Simulation summary

Q: What does r2SCAN give for CoRe3 in P6_3/mmc?
A: The unit cell volume (Z = 2) is 108.3 Å³.

Task: estimate the PBEsol result for CaCdZn2Te4 in R3m.
Answer: volume of the conventional unit cell (hexagonal axes, Z = 3) 784.9 Å³

Task: estimate the PBEsol result for HfPbSi2O8 in P3.
Answer: cell volume V (Z = 1) 252.6 Å³

Q: What does r2SCAN give for Co6GeB2 in Immm?
A: The cell volume (36 atoms) is 346.3 Å³.

Task: estimate the SOGGA11 result for Pt4IrCo in C2/m.
Answer: unit cell volume (Z = 2) 174.6 Å³

Task: estimate the GFN1-xTB (tight binding) result for WMo3S3Se5 in P3m1 (remark: doubtful: it relaxed to a cell whose proportions differ from the given one's by over 8%).
Answer: conventional cell volume 225.8 Å³ and number of formula units Z 1

Task: estimate the MACE-MPA-0 (machine-learned potential) result for Ni2RhTi in P4/mmm.
Answer: volume of the conventional unit cell (Z = 1) 51.24 Å³

Q: What does PBEsol give for delta′-dititanium nitride in I4_1/amd?
A: The unit-cell volume (Z = 4) is 148.1 Å³.

Q: What does r2SCAN give for SnGa5Ca2 in Cmcm?
A: The conventional cell volume is 705.9 Å³ and the number of formula units Z is 4.

Task: estimate the r2SCAN+rVV10 result for Hf2CuTe6 in Pm.
Answer: unit cell volume (9 atoms) 241.0 Å³ and volume per atom 26.78 Å³

Task: estimate the r2SCAN result for BiAgOS in P4/nmm.
Answer: volume of the conventional unit cell (8 atoms) 142.9 Å³

Task: estimate the r2SCAN result for SrPbCdO2Br2 in Cm.
Answer: unit cell volume (14 atoms) 325.5 Å³

Q: What does r2SCAN0 give for LiHB2O4 in P1?
A: The unit-cell volume is 55.92 Å³ and the number of atoms in the cell is 8.

Task: estimate the HSE06+D3(BJ) result for CdZnI3Br in P1.
Answer: cell volume 216.7 Å³, number of atoms in the cell 6 and volume per atom 36.12 Å³

Q: What does HSE06 give for lithium azide (LiN3)?
A: The volume of the conventional unit cell is 88.16 Å³, the number of formula units Z is 2 and the volume per atom is 11.02 Å³.

Q: What does r2SCAN+U give for CuCd2P2O8 in P2_1/c?
A: The unit cell volume is 623.0 Å³ and the number of formula units Z is 4.

Task: estimate the PET-MAD-S 1.6+D3(BJ) (machine-learned potential) result for Cd6S2SeTe3 in P3m1.
Answer: cell volume V 361.1 Å³, number of formula units Z 1 and volume per atom 30.10 Å³

Task: estimate the vdW-DF3-opt2 result for LiCu3TiS4 in P-43m.
Answer: conventional cell volume 162.4 Å³ and number of formula units Z 1

Task: estimate the MACE-MPA-0 (machine-learned potential) result for PbSnCr6 in Pm-3.
Answer: conventional cell volume (Z = 1) 114.5 Å³

Q: What does r2SCAN give for TaNb5C3N3 in P3m1?
A: The volume of the unit cell is 130.7 Å³, the number of formula units Z is 1 and the volume per atom is 10.89 Å³.

Q: What does r2SCAN give for SrHgS2O8 in R-3?
A: The conventional cell volume (hexagonal axes) is 461.1 Å³ and the number of atoms in the cell is 36.

Q: What does r2SCAN give for Sn2Zn2SrCa in P-3m1?
A: The volume of the conventional unit cell is 159.6 Å³ and the number of formula units Z is 1.

Q: What does r2SCAN+rVV10 give for RbAgGa2Br8 in P-3?
A: The cell volume V is 371.8 Å³ and the number of atoms in the cell is 12.

Task: estimate the r2SCAN result for Sc2Ba2O5 in Pbam.
Answer: unit cell volume (Z = 2) 281.5 Å³

Task: estimate the PBEsol result for ordered Mg0.5Zn0.5Se in P3m1.
Answer: volume of the unit cell (4 atoms) 96.74 Å³

Task: estimate the HSE06 result for ZnCdS2 in Pmn2_1.
Answer: unit cell volume 180.4 Å³ and number of formula units Z 2

Q: What does MS2 give for Ag3Ga in Pm-3m?
A: The volume of the unit cell is 65.54 Å³, the number of formula units Z is 1 and the volume per atom is 16.39 Å³.

Q: What does PBEsol give for AlInSbBi in Pmm2?
A: The volume of the conventional unit cell (4 atoms) is 133.1 Å³.

Task: estimate the PBE+D3(BJ) result for WSSe in P-6m2.
Answer: volume of the unit cell (Z = 2) 111.3 Å³

Q: What does PET-OMAD-S (machine-learned potential) give for TaNb2Au6Pb3 in Cmmm?
A: The volume of the unit cell is 474.4 Å³ and the number of atoms in the cell is 24.

Task: estimate the r2SCAN result for Ti3Mg4C2 in R-3m.
Answer: conventional cell volume (hexagonal axes) 442.3 Å³ and number of atoms in the cell 27

Q: What does r2SCAN give for ZnRhSr2 in Pnma?
A: The unit-cell volume is 452.2 Å³, the number of atoms in the cell is 16 and the volume per atom is 28.26 Å³.